[DFT (r2SCAN)] monoclinic W2O5 in C2/c, monoclinic, under biaxial strain of -3% in the (001) plane: density of states within about 0.4 eV of the Fermi level = 0.316 states/eV per atom, energy relative to the unstrained cell = 23.43 meV/atom, mean in-plane stress, positive in tension = -9.742 GPa
[PBEsol+SOC] cubic TmPdSb in F-43m, cubic: density of states within about 0.4 eV of the Fermi level = 2.401 states/eV per atom, largest spin moment on one atom = 1.317 μB, largest orbital moment on one atom, in size = 2.549 μB
[DFT (r2SCAN)] monoclinic Sc6GeSe2S3 in C2/m, monoclinic, point defect Sc_i^0, simulation box of 36 atoms: density of states within about 0.4 eV of the Fermi level = 0.480 states/eV per atom
[vdW-DF2] monoclinic Sc3AsSe2 in C2/m, monoclinic: density of states within about 0.4 eV of the Fermi level = 0.544 states/eV per atom
[AM05] YRu6P4 in P-6m2: density of states within about 0.4 eV of the Fermi level = 0.468 states/eV per atom
[DFT (PBEsol)] rhombohedral MgMnIn4Se8 in R3m, rhombohedral (remark: not the ground state): density of states within about 0.4 eV of the Fermi level = 0.156 states/eV per atom, spin polarisation near the Fermi level = 51.69 %, largest spin moment on one atom = 4.205 μB
[DFT (PBEsol)] tetragonal MgFe2Pd9 in I4/mmm, tetragonal: density of states within about 0.4 eV of the Fermi level = 0.878 states/eV per atom, spin polarisation near the Fermi level = -22.05 %, largest spin moment on one atom = 3.283 μB
[HSEsol] ζ-CoZn13: density of states within about 0.4 eV of the Fermi level = 0.164 states/eV per atom